Calculated properties

With r2SCAN+SOC, we obtain for holes in anatase TiO2 [I41/amd] a thermoelectric power (TEP) at room temperature with doping of 1e+18 per cubic centimetre of 675 μV/K, a thermoelectric power (TEP) at room temperature with doping of 1e+19 per cubic centimetre of 477 μV/K, a thermoelectric power (TEP) at room temperature with doping of 1e+20 per cubic centimetre of 283 μV/K and a thermoelectric power (TEP) at room temperature with doping of 1e+21 per cubic centimetre of 120 μV/K.
Calculations on electrons in BaSrMgAsP [Cmc21] with HSE06+SOC yield a thermoelectric power (TEP) at room temperature with doping of 1e+18 per cubic centimetre of -396 μV/K, a thermoelectric power (TEP) at room temperature with doping of 1e+19 per cubic centimetre of -207 μV/K and a thermoelectric power (TEP) at room temperature with doping of 1e+20 per cubic centimetre of -66 μV/K.
Calculations on electrons in Cs$_{2}$SnI$_{6}$ [Fm-3m] with HSE06+SOC yield a thermoelectric power (TEP) at room temperature with doping of 1e+18 per cubic centimetre of -324 μV/K, a thermoelectric power (TEP) at room temperature with doping of 1e+19 per cubic centimetre of -145 μV/K and a thermoelectric power (TEP) at room temperature with doping of 1e+20 per cubic centimetre of -42 μV/K.
Calculations on holes in Sr$_{2}$CaP$_{2}$ [Cmc2$_{1}$] with r2SCAN+SOC yield a thermoelectric power (TEP) at room temperature with doping of 1e+18 per cubic centimetre of 506 μV/K, a thermoelectric power (TEP) at room temperature with doping of 1e+19 per cubic centimetre of 312 μV/K, a thermoelectric power (TEP) at room temperature with doping of 1e+20 per cubic centimetre of 144 μV/K and a thermoelectric power (TEP) at room temperature with doping of 1e+21 per cubic centimetre of 42 μV/K.
With HSE06+SOC, we obtain for electrons in BaAu$_{2}$Se$_{2}$ [I4$_{1}$/amd] a thermoelectric power (TEP) at room temperature with doping of 1e+18 per cubic centimetre of -452 μV/K, a thermoelectric power (TEP) at room temperature with doping of 1e+19 per cubic centimetre of -257 μV/K, a thermoelectric power (TEP) at room temperature with doping of 1e+20 per cubic centimetre of -93 μV/K and a thermoelectric power (TEP) at room temperature with doping of 1e+21 per cubic centimetre of -25 μV/K.
Calculations on electrons in Ca$_{4}$P$_{2}$Te [I-42d] with HSE06+SOC yield a thermoelectric power (TEP) at room temperature with doping of 1e+18 per cubic centimetre of -676 μV/K, a thermoelectric power (TEP) at room temperature with doping of 1e+19 per cubic centimetre of -477 μV/K, a thermoelectric power (TEP) at room temperature with doping of 1e+20 per cubic centimetre of -282 μV/K and a thermoelectric power (TEP) at room temperature with doping of 1e+21 per cubic centimetre of -111 μV/K.
With r2SCAN+SOC, we obtain for electrons in Zr$_{2}$Be$_{17}$ [R-3m] (remark: The undoped crystal's own electrons and holes change the coefficient by 10 μV/K or more up to 10²¹ per cm³ at 300 K, up to 10²¹ at 600 K and up to 10²¹ at 900 K, and the second set's often at heavier doping and lower temperature too. Those values, of which some even have their sign reversed, hang on the overlap, and on giving electrons and holes the same relaxation time) a thermoelectric power (TEP) at room temperature with doping of 1e+18 per cubic centimetre of 2 μV/K, a thermoelectric power (TEP) at room temperature with doping of 1e+19 per cubic centimetre of 2 μV/K, a thermoelectric power (TEP) at room temperature with doping of 1e+20 per cubic centimetre of 1 μV/K and a thermoelectric power (TEP) at room temperature with doping of 1e+21 per cubic centimetre of -1 μV/K.
With r2SCAN+SOC, we obtain for holes in Al$_{2}$Se$_{3}$ [Cc] a thermoelectric power (TEP) at room temperature with doping of 1e+18 per cubic centimetre of 621 μV/K, a thermoelectric power (TEP) at room temperature with doping of 1e+19 per cubic centimetre of 423 μV/K, a thermoelectric power (TEP) at room temperature with doping of 1e+20 per cubic centimetre of 230 μV/K and a thermoelectric power (TEP) at room temperature with doping of 1e+21 per cubic centimetre of 73 μV/K.
Calculations on electrons in Ge-III with HSE06+SOC yield a thermoelectric power (TEP) at room temperature with doping of 1e+18 per cubic centimetre of -332 μV/K, a thermoelectric power (TEP) at room temperature with doping of 1e+19 per cubic centimetre of -155 μV/K, a thermoelectric power (TEP) at room temperature with doping of 1e+20 per cubic centimetre of -65 μV/K and a thermoelectric power (TEP) at room temperature with doping of 1e+21 per cubic centimetre of -60 μV/K.
With HSE06+SOC, we obtain for electrons in Y$_{3}$BiO$_{7}$ [P-1] a thermoelectric power (TEP) at room temperature with doping of 1e+18 per cubic centimetre of -457 μV/K, a thermoelectric power (TEP) at room temperature with doping of 1e+19 per cubic centimetre of -263 μV/K, a thermoelectric power (TEP) at room temperature with doping of 1e+20 per cubic centimetre of -101 μV/K and a thermoelectric power (TEP) at room temperature with doping of 1e+21 per cubic centimetre of -24 μV/K.
With r2SCAN+SOC, we obtain for holes in AuBS2 [C2/c] a thermoelectric power (TEP) at room temperature with doping of 1e+18 per cubic centimetre of 517 μV/K, a thermoelectric power (TEP) at room temperature with doping of 1e+19 per cubic centimetre of 321 μV/K, a thermoelectric power (TEP) at room temperature with doping of 1e+20 per cubic centimetre of 144 μV/K and a thermoelectric power (TEP) at room temperature with doping of 1e+21 per cubic centimetre of 36 μV/K.
Calculations on electrons in fergusonite LuNbO$_{4}$ with r2SCAN+SOC yield a thermoelectric power (TEP) at room temperature with doping of 1e+18 per cubic centimetre of -687 μV/K, a thermoelectric power (TEP) at room temperature with doping of 1e+19 per cubic centimetre of -489 μV/K, a thermoelectric power (TEP) at room temperature with doping of 1e+20 per cubic centimetre of -297 μV/K and a thermoelectric power (TEP) at room temperature with doping of 1e+21 per cubic centimetre of -142 μV/K.